Simulation summary

We ran r2SCAN+rVV10 on LaGaBi2 [P2_1/m] and found that its DOS at the Fermi level (SOC included) is 0.47 per eV per atom.
We ran r2SCAN with HSE06 band edges on the vacancy (Vac_C) in carbon [Fd-3m] and found that its number of unpaired electrons (q = +2) is 0.00, its number of unpaired electrons (q = +1) is 1, its number of unpaired electrons (q = 0) is 2, its number of unpaired electrons (q = -1) is 3 and its number of unpaired electrons (q = -2) is 2.
When Li3Pa2PuSe6 [C2/m] is calculated with r²SCAN, the hole band mass in a direction inclined at 2° to [100] is 2.1 mₑ, the hole effective mass along b is 2.4 mₑ and the mh* (2° from c*) is 21 mₑ.
When Fr2NaFeF6 [Fm-3m] is calculated with r2SCAN+U, the E_above_hull is 14 meV atom⁻¹, the theoretical density is 6.08 g/cm³ and the energy of formation including the spin-orbit interaction is -2.903 eV/atom.
When electrons as charge carriers in Ba3LaIrO6 [R-3c] is calculated with HSE06+SOC, the S (900 K, doping 1e+18 cm⁻³) is -678 μV K⁻¹, the S (900 K, doping 1e+19 cm⁻³) is -480 μV K⁻¹, the S (900 K, doping 1e+20 cm⁻³) is -284 μV K⁻¹ and the S (900 K, doping 1e+21 cm⁻³) is -102 μV K⁻¹.
When HfGeBr6 [C2/m] is calculated with r2SCAN+rVV10 shifted to the HSE06 gap, the absorption threshold for vertical transitions at α = 1 μm⁻¹ is 3.17 eV, the calculated absorption edge offset above Eg is 0.05 eV, the absorption threshold for vertical transitions at α = 10 μm⁻¹ is 3.28 eV, the α at 589 nm (direct transitions only) is 0.00 per μm and the theoretical maximum power conversion efficiency of a 0.5 μm thick solar cell from direct absorption is 3.0 %.
We ran r2SCAN+rVV10 on melt-quenched amorphous Hf0.54Lu0.46OxNy (N/(N+O) = 0.29) (remark: a learned potential made the glass) and found that its density (d) is 9.539 g/cm³, its E is 137.794 GPa, its mean coordination of the cations is 5.824, its mean bond distance is 2.182 Å and its E_form is -3.109 eV/atom.
We ran DFT-LDA on germanium(II) bromide [P2_12_12_1] and found that its calculated E_gap is 1.2 eV.
We ran r2SCAN+U on ferrous orthotitanate [C2/c] and found that its avg. Bader charge (Fe) is 1.47 e, its avg. Bader charge (Ti) is 2.36 e and its avg. Bader charge (O) is -1.32 e.
When Sr6CuRu2O12 [C2/m] is calculated with r²SCAN, the hole effective mass along b is 1.8 mₑ and the hole mass along the a-axis is 6.9 mₑ.
We ran r2SCAN+rVV10 shifted to the HSE06 gap on Rb3Pr2PmS6 [C2/m] and found that its static index of refraction (electronic only) is 2.16, its electronic dielectric constant is 4.66, its refractive index at 589 nm is 2.27, its zero-frequency electronic birefringence Δn(0) is 0.106, its Δn(589 nm) is 0.135 and its Abbe number is 14.
When Ba4TiSn3Si12O36 [P312] is calculated with r²SCAN, the bulk modulus B0 is 119 GPa.
We ran r²SCAN on Sb3PoO9 [Cmcm] and found that its electron effective mass for density of states calculations is 3.2 mₑ, its Nc at 300 K is 1.4e+20 per cm³, its splitting between the lowest CB and the next like-spin CB is 0.02 eV, its mh is 4.8 mₑ, its mh* (DOS) is 4.6 mₑ and its effective DOS Nv (T = 300 K) is 2.5e+20 per cm³.
We ran r²SCAN on CaCuAs2 [Cmcm] and found that its cell volume per atom is 20 A^3/atom.
We ran r2SCAN with HSE06 band edges on a H interstitial defect (H_i) in AgCd2AlS4 [I-42m] and found that its (+1/-1) transition level above the valence band is 2.02 eV and its (+1/-1) transition level below the conduction band is 0.45 eV.
We ran r²SCAN on Na6Be2O5 [P4_2/mnm] and found that its electron effective mass m* is 0.45 mₑ.
We ran r²SCAN on ZrNi3 [R-3m] and found that its mean Bader basin volume V_Bader of Zr is 12.2 Å³ and its mean Bader basin volume V_Bader of Ni is 13.0 Å³.
When Ba2NpO2N2 [I4/mmm] is calculated with HSE, the calculated E_gap is 1.5 eV.
When Ba5Sr7 [Pmm2] is calculated with r²SCAN, the avg. Bader charge (Ba) is 0.28 e and the avg. Bader charge (Sr) is -0.11 e.
When NbB3 [C2/c] is calculated with GGA-PBEsol, the root mean square electron velocity on the Fermi surface is 0.58 ×10⁶ m/s, the logarithmic average phonon frequency ω_log is 39 meV, the ħω̄_2 is 52 meV, the λ⟨ω²⟩ is 1100 meV², the median phonon energy weighted by α²F(ω)/ω is 29 meV and the phonon cutoff energy is 120 meV.
When a chemically disordered alloy of Sn0.5Ir0.5O2 [P4_2/mnm] is calculated with r²SCAN, the formation enthalpy is -1.4 eV/atom.
We ran r²SCAN on Ga7AlAs8 [F-43m] and found that its mean Bader basin volume V_Bader of Ga is 16.7 Å³, its mean Bader basin volume V_Bader of Al is 7.4 Å³ and its mean Bader basin volume V_Bader of As is 30.0 Å³.
We ran r2SCAN and r2SCAN+rVV10 on Al2GeTe [I-42d] (remark: signs depend on the cell's orientation) and found that its electronic contribution to the Pockels coefficient r63 is 2.80 pm/V and its electronic contribution to the Pockels coefficient r41 is 2.85 pm/V.
When PtCo3Ni [Cm] is calculated with r²SCAN, the vL (polycrystal) is 5.463 km/s, the vt (polycrystal) is 2.925 km/s and the Debye temperature from elastic constants is 425.7 K.